Calculated properties

At the r2SCAN+rVV10 level, Rb₃YAc₂Te₆ (C2/m) shows a number of 5s electrons per tellurium atom in filled states of 1.7, an occupied Te 5s band center relative to the valence band maximum of -9.56 eV, a number of 5p electrons per tellurium atom in filled states of 4.8 and an occupied Te 5p band center relative to the valence band maximum of -1.21 eV.
At the r2SCAN+rVV10 level, Pb₅SnCl₁₂ (C2/m) shows a number of 3p electrons per chlorine atom in filled states of 5.5 and an occupied Cl 3p band center relative to the valence band maximum of -2.42 eV.
At the r2SCAN+rVV10 level, C₆H₄Br₅Mo₂S₄ (R3̄) shows a number of 4p electrons per bromine atom in filled states of 5.3 and an occupied Br 4p band center relative to the valence band maximum of -3.44 eV.
According to DFT (r2SCAN), KRhIO₆ (P312) has a number of 3p electrons per potassium atom in filled states of 6.0, an occupied K 3p band center relative to the valence band maximum of -11.53 eV, a number of 4d electrons per rhodium atom in filled states of 6.9, an occupied Rh 4d band center relative to the valence band maximum of -3.21 eV, a number of 5p electrons per iodine atom in filled states of 1.5 and an occupied I 5p band center relative to the valence band maximum of -7.01 eV.
At the r2SCAN+rVV10 level, CaYbAsCl (R3m) shows a number of 5d electrons per ytterbium atom in filled states of 1.5, a number of 4f electrons per ytterbium atom in filled states of 13.8, an occupied Yb 4f band center relative to the Fermi level of -0.13 eV, a number of 4s electrons per arsenic atom in filled states of 1.5, an occupied As 4s band center relative to the Fermi level of -10.73 eV and a number of 4p electrons per arsenic atom in filled states of 4.4.
At the r2SCAN+rVV10 level, C₁₆H₁₁FeNO₅S₂ (P1̄) shows a number of 2p electrons per carbon atom in filled states of 2.6, an occupied C 2p band center relative to the valence band maximum of -5.47 eV, a number of 2p electrons per oxygen atom in filled states of 4.4, an occupied O 2p band center relative to the valence band maximum of -6.09 eV, a number of 3p electrons per sulfur atom in filled states of 3.9 and an occupied S 3p band center relative to the valence band maximum of -3.10 eV.
According to r2SCAN+rVV10, C₁₂H₁₃F₃N₂O₅ (P1) has a number of 2p electrons per nitrogen atom in filled states of 3.7, an occupied N 2p band center relative to the valence band maximum of -6.84 eV, a number of 2p electrons per fluorine atom in filled states of 5.1 and an occupied F 2p band center relative to the valence band maximum of -6.53 eV.
According to r2SCAN+rVV10, C₅H₅AlBr₃N (P2₁/c) has a number of 2p electrons per nitrogen atom in filled states of 3.6, an occupied N 2p band center relative to the valence band maximum of -4.95 eV, a number of 1s electrons per hydrogen atom in filled states of 0.7, an occupied H 1s band center relative to the valence band maximum of -5.40 eV, a number of 3p electrons per aluminum atom in filled states of 1.0 and an occupied Al 3p band center relative to the valence band maximum of -2.28 eV.
According to r2SCAN+rVV10, PdN₂O₂ (R3̄m) has a number of 4d electrons per palladium atom in filled states of 7.9, an occupied Pd 4d band center relative to the valence band maximum of -3.71 eV, a number of 2p electrons per nitrogen atom in filled states of 3.0, an occupied N 2p band center relative to the valence band maximum of -4.84 eV, a number of 2p electrons per oxygen atom in filled states of 4.7 and an occupied O 2p band center relative to the valence band maximum of -3.33 eV.
According to r2SCAN+rVV10, Sb₂I₂F₁₁ (C2) has a number of 5s electrons per antimony atom in filled states of 0.6, an occupied Sb 5s band center relative to the Fermi level of -9.41 eV, a number of 5p electrons per antimony atom in filled states of 0.8, an occupied Sb 5p band center relative to the Fermi level of -6.07 eV, a number of 5p electrons per iodine atom in filled states of 4.4 and an occupied I 5p band center relative to the Fermi level of -2.16 eV.
At the DFT (r2SCAN) level, Zn₂SnSiAs₄ (I4̄2m) shows a number of 3d electrons per zinc atom in filled states of 10, an occupied Zn 3d band center relative to the valence band maximum of -7.01 eV, a number of 5s electrons per tin atom in filled states of 1.3, an occupied Sn 5s band center relative to the valence band maximum of -8.06 eV, a number of 5p electrons per tin atom in filled states of 2.2 and a number of 3p electrons per silicon atom in filled states of 2.4.
According to DFT (r2SCAN), ThPd₅Cu₂ (I4/mmm) has a number of 3d electrons per copper atom in filled states of 9.8 and an occupied Cu 3d band center relative to the Fermi level of -2.50 eV.
At the DFT (r2SCAN) level, Ca₃Ag₆Ga₅ (Pmmn) shows a number of 4d electrons per silver atom in filled states of 9.8, an occupied Ag 4d band center relative to the Fermi level of -5.24 eV, a number of 4s electrons per gallium atom in filled states of 1.4, an occupied Ga 4s band center relative to the Fermi level of -6.32 eV, a number of 4p electrons per gallium atom in filled states of 2.7 and an occupied Ga 4p band center relative to the Fermi level of -2.58 eV.
According to DFT (r2SCAN), Pt₂Cu₅Ga (Pbam) has a number of 5d electrons per platinum atom in filled states of 9.2, an occupied Pt 5d band center relative to the Fermi level of -3.77 eV, a number of 3d electrons per copper atom in filled states of 9.8, an occupied Cu 3d band center relative to the Fermi level of -2.93 eV, a number of 4s electrons per gallium atom in filled states of 1.3 and an occupied Ga 4s band center relative to the Fermi level of -7.61 eV.
At the r2SCAN+rVV10 level, KOs₂O₈ (P1̄) shows a number of 3p electrons per potassium atom in filled states of 6.0, an occupied K 3p band center relative to the Fermi level of -13.44 eV, a number of 5d electrons per osmium atom in filled states of 4.7, an occupied Os 5d band center relative to the Fermi level of -8.01 eV, a number of 2p electrons per oxygen atom in filled states of 4.6 and an occupied O 2p band center relative to the Fermi level of -5.27 eV.
At the DFT (r2SCAN) level, YNi₅Si₃ (Pnma) shows a number of 4d electrons per yttrium atom in filled states of 2.4, an occupied Y 4d band center relative to the Fermi level of -3.11 eV, a number of 3d electrons per nickel atom in filled states of 8.9, an occupied Ni 3d band center relative to the Fermi level of -2.38 eV, a number of 3p electrons per silicon atom in filled states of 3.1 and an occupied Si 3p band center relative to the Fermi level of -4.16 eV.
At the DFT (r2SCAN) level, Ac₂O(CN₂)₂ (C2/c) shows a number of 6d electrons per actinium atom in filled states of 1.1, an occupied Ac 6d band center relative to the valence band maximum of -2.96 eV, a number of 5f electrons per actinium atom in filled states of 0.4, an occupied Ac 5f band center relative to the valence band maximum of -2.40 eV, a number of 2p electrons per carbon atom in filled states of 1.9 and an occupied C 2p band center relative to the valence band maximum of -4.72 eV.
According to DFT (r2SCAN), SrAg₁₁Zn (C2/m) has a number of 4d electrons per silver atom in filled states of 9.9, an occupied Ag 4d band center relative to the Fermi level of -4.84 eV, a number of 3d electrons per zinc atom in filled states of 10 and an occupied Zn 3d band center relative to the Fermi level of -7.64 eV.
At the DFT (r2SCAN) level, Y₂Co₃Ga₉ (Cmcm) shows a number of 4p electrons per gallium atom in filled states of 2.1 and an occupied Ga 4p band center relative to the Fermi level of -3.71 eV.
According to r2SCAN+U, BiVO₃F (P2₁/c) has a number of 2p electrons per oxygen atom in filled states of 4.9, an occupied O 2p band center relative to the valence band maximum of -3.66 eV, a number of 2p electrons per fluorine atom in filled states of 5.6 and an occupied F 2p band center relative to the valence band maximum of -5.26 eV.
At the DFT (r2SCAN) level, NaTlGeO4 (Pnma) shows a number of 6s electrons per thallium atom in filled states of 0.8, an occupied Tl 6s band center relative to the valence band maximum of -5.10 eV, a number of 6p electrons per thallium atom in filled states of 0.7, an occupied Tl 6p band center relative to the valence band maximum of -2.75 eV, a number of 4s electrons per germanium atom in filled states of 0.6 and an occupied Ge 4s band center relative to the valence band maximum of -6.26 eV.
According to DFT (r2SCAN), Y₂PdO₄ (Pbca) has a number of 4d electrons per yttrium atom in filled states of 1.2, an occupied Y 4d band center relative to the valence band maximum of -2.92 eV, a number of 4d electrons per palladium atom in filled states of 8.6, an occupied Pd 4d band center relative to the valence band maximum of -2.28 eV, a number of 2p electrons per oxygen atom in filled states of 4.9 and an occupied O 2p band center relative to the valence band maximum of -2.63 eV.
At the DFT (r2SCAN) level, La₂RhIrAs₂O₂ (P4̄m2) shows a number of 2p electrons per oxygen atom in filled states of 4.7 and an occupied O 2p band center relative to the Fermi level of -4.45 eV.
At the r2SCAN+rVV10 level, Mg2Al2Po5 (P-3m1) shows a number of 3p electrons per aluminum atom in filled states of 1.8, an occupied Al 3p band center relative to the valence band maximum of -4.78 eV, a number of 6p electrons per polonium atom in filled states of 4.7 and an occupied Po 6p band center relative to the valence band maximum of -2.49 eV.
According to r2SCAN+rVV10, GaSiPS (P3m1) has a number of 3p electrons per sulfur atom in filled states of 4.5 and an occupied S 3p band center relative to the valence band maximum of -4.01 eV.
According to DFT (r2SCAN), Ti (Fmmm) has a number of 3d electrons per titanium atom in filled states of 3.0 and an occupied Ti 3d band center relative to the Fermi level of -1.05 eV.
According to DFT (r2SCAN), Pd₈Pt₂Sn (C2/m) has a number of 5p electrons per tin atom in filled states of 2.4 and an occupied Sn 5p band center relative to the Fermi level of -4.27 eV.
At the DFT (r2SCAN) level, Ba₂SiO₂S₂ (P2₁/m) shows a number of 3p electrons per sulfur atom in filled states of 5.1 and an occupied S 3p band center relative to the valence band maximum of -1.42 eV.
At the DFT (r2SCAN) level, potassium hexafluoroniobate (P4₂/mcm) shows a number of 3p electrons per potassium atom in filled states of 6.0, an occupied K 3p band center relative to the valence band maximum of -8.40 eV, a number of 4d electrons per niobium atom in filled states of 2.2, an occupied Nb 4d band center relative to the valence band maximum of -2.72 eV, a number of 2p electrons per fluorine atom in filled states of 5.5 and an occupied F 2p band center relative to the valence band maximum of -1.17 eV.
According to DFT (r2SCAN), La2RuAu (Amm2) has a number of 5d electrons per lanthanum atom in filled states of 2.2, an occupied La 5d band center relative to the Fermi level of -2.21 eV, a number of 4f electrons per lanthanum atom in filled states of 0.2, an occupied La 4f band center relative to the Fermi level of -1.78 eV, a number of 4d electrons per ruthenium atom in filled states of 7.4 and an occupied Ru 4d band center relative to the Fermi level of -1.86 eV.
According to DFT (r2SCAN), HfCoRhIn (F4̄3m) has a number of 5d electrons per hafnium atom in filled states of 3.0, an occupied Hf 5d band center relative to the Fermi level of -2.74 eV, a number of 3d electrons per cobalt atom in filled states of 7.8, an occupied Co 3d band center relative to the Fermi level of -2.17 eV, a number of 4d electrons per rhodium atom in filled states of 8.3 and an occupied Rh 4d band center relative to the Fermi level of -2.88 eV.
At the r2SCAN+rVV10 level, Tl₂PbZnBr₆ (P1) shows a number of 3d electrons per zinc atom in filled states of 10, an occupied Zn 3d band center relative to the valence band maximum of -5.90 eV, a number of 4p electrons per bromine atom in filled states of 5.5 and an occupied Br 4p band center relative to the valence band maximum of -1.54 eV.